formula; symmetry; case; method; remark; result
Ca2RhZn3 (10-10) surface; P63/mmc; 4.6 Å film; PBEsol+DMFT; -; electronic heat capacity coefficient 8.052 mJ/(mol K²)
Bi2Si3O9; P63/m; -; DFT (r2SCAN); -; "phonon entropy Sph(50 K) 27 J/(mol K); phonon entropy Sph(100 K) 78 J/(mol K); phonon entropy Sph(200 K) 179 J/(mol K); phonon entropy Sph(298 K) 263 J/(mol K); phonon entropy Sph(600 K) 455 J/(mol K); phonon entropy Sph(1000 K) 619 J/(mol K)"
Ba2InSnTe5; Cmc21; -; r2SCAN+rVV10; -; "distance to the convex hull 20 meV per atom; atomisation energy per atom 3.70 eV atom⁻¹; D(EF) 0.30 per eV per atom; Sommerfeld parameter γ from the bare DOS at EF 6.39 mJ/(mol K²); theoretical density 5.86 g/cm3; formation energy with SOC -1.127 eV atom⁻¹"
La2RuGa; P21/m; -; DFT (r2SCAN); -; "distance to the convex hull 78 meV per atom; atomisation energy per atom 4.73 eV atom⁻¹; D(EF) 0.78 per eV per atom; Sommerfeld parameter γ from the bare DOS at EF 7.40 mJ/(mol K²); theoretical density 7.25 g/cm3"
Pt5InP; P4/mmm; -; DFT (r2SCAN); -; "distance to the convex hull 0.0 meV per atom; atomisation energy per atom 5.39 eV atom⁻¹; D(EF) 0.18 per eV per atom; Sommerfeld parameter γ from the bare DOS at EF 2.94 mJ/(mol K²); theoretical density 16.88 g/cm3; formation energy with SOC -0.466 eV atom⁻¹"
MgNb3Co8; P3m1; -; DFT (r2SCAN); -; "distance to the convex hull 18 meV per atom; atomisation energy per atom 4.95 eV atom⁻¹; D(EF) 0.98 per eV per atom; Sommerfeld parameter γ from the bare DOS at EF 27.7 mJ/(mol K²); theoretical density 8.24 g/cm3"
WIr2Co; I4/mmm; -; PBEsol+DMFT; -; electronic heat capacity coefficient 20.540 mJ/(mol K²)
VCo; Pm-3m; +3% uniaxial strain along [111]; PBEsol+DMFT; -; electronic heat capacity coefficient 25.86 mJ/(mol K²)
Co2Pd2Ni; R3m; (11-20) surface, 3.9 Å film; PBEsol+DMFT; -; electronic heat capacity coefficient 168.20 mJ/(mol K²)
amorphous Si41N30B29 (density 2.800 g/cm³); -; -; r2SCAN+rVV10; a learned potential made the glass; "phonon contribution to the entropy at 300 K 1.43 k_B per atom; vibrational zero-point energy 104 meV per atom"
Co9ZnGa2; P4/mmm; -4.5% biaxial strain in the (001) plane; PBEsol+DMFT; -; electronic heat capacity coefficient 130.1 mJ/(mol K²)
LiNdTi2O6; Pmc21; -; DFT (r2SCAN); -; "molar heat capacity at constant volume at 50 K 18 J/(mol K); molar heat capacity at constant volume at 100 K 67 J/(mol K); molar heat capacity at constant volume at 200 K 149 J/(mol K); molar heat capacity at constant volume at 298 K 190 J/(mol K); molar heat capacity at constant volume at 600 K 231 J/(mol K); molar heat capacity at constant volume at 1000 K 243 J/(mol K)"
V6CN2; P312; -; PBEsol+DMFT; -; electronic heat capacity coefficient 13.644 mJ/(mol K²)
YSi; Pnma; -; r2SCAN, harmonic, at constant volume; -; constant-volume heat capacity at 298 K (r2SCAN, harmonic approximation) 45.4 J/(mol K)
LaMg2AsS5; P-1; -; PET-MAD, harmonic, on a structure that the potential relaxed and DFT didn't; -; "upper-to-lower edge frequency ratio of the lowest phonon band gap (machine-learning potential, 1 if no gap) 1; zero-point energy from a machine-learned potential 36.2 meV per atom; S_vib (298 K, MLIP) 274.5 J/(mol K)"
amorphous Sn80Hf20 oxide; -; -; r2SCAN+rVV10; a learned potential made the glass; "phonon contribution to the entropy at 300 K 2.37 k_B per atom; vibrational zero-point energy 68.8 meV per atom"